Simulation summary

compound, symmetry, system, theory, result
Nb2O4Sr, Pbcm, at 300 K, r²SCAN, "median vg (heat carriers, highest-κ direction) 2.9 km s⁻¹; median phonon scattering time for heat-carrying modes in the direction of best heat conduction 10 ps"
TiVZr2, Fm-3m, -, r²SCAN, R(450 nm) 48 %; R(550 nm) 44 %; R(633 nm) 48 %; R(650 nm) 49 %